Calculated properties

At the r²SCAN + spin-orbit coupling level, electrons in KPO3NH3 (space group P21/c) shows a Seebeck coefficient at 900 K and a carrier concentration of 1e+18 cm⁻³ of -563 μV/K, a Seebeck coefficient at 900 K and a carrier concentration of 1e+19 cm⁻³ of -366 μV/K and a Seebeck coefficient at 900 K and a carrier concentration of 1e+20 cm⁻³ of -180 μV/K.
At the r²SCAN level, LiCuV4O12 (space group C2) shows an electric field gradient Vzz at Li of 0.128 ×10²¹ V/m², a η of the EFG at Li of 0.48, a magnitude of CQ(Li) of 0.124 MHz, a max. NQR freq. (Li) of 0.064 MHz, an electric field gradient Vzz at Cu of 0.41 ×10²¹ V/m² and a η of the EFG at Cu of 0.51.
At the r²SCAN+rVV10 level, LaIn2Bi2 (space group Cmcm) shows a Bi 6s orbital occupancy per atom of 1.7, a centre of gravity of the occupied Bi 6s states with respect to the Fermi energy of -10.80 eV, a Bi 6p orbital occupancy per atom of 3.3 and a centre of gravity of the occupied Bi 6p states with respect to the Fermi energy of -2.41 eV.
At the HSE06 level, CsNbO3 (space group P4mm) shows a formation energy per atom of -2.58 eV per atom.
According to r²SCAN+rVV10, C16H15BrN2O (space group P-1) has a magnitude of CQ(Br) of 546 MHz and a max. NQR freq. (Br) of 274 MHz.
According to r²SCAN, Mg2Pt2Ge (space group C2/c) has a Fermi-level density of states of 0.36 per eV per atom.
At the r²SCAN+rVV10 level, Mg5Te4S (space group I-4m2) shows a highest principal lattice thermal conductivity (LTC) at room temperature from an r2SCAN phonon BTE calculation of 8.63 W m⁻¹ K⁻¹.
At the G0W0+BSE level, CaSnC2O6 (space group R-3) (-1.5% biaxial strain in the (0001) plane) shows a ground-state direct-exciton binding energy of 0.875 eV, a lowest dipole-allowed exciton energy of 5.062 eV and a 589 nm refractive index with excitonic contributions included of 1.918.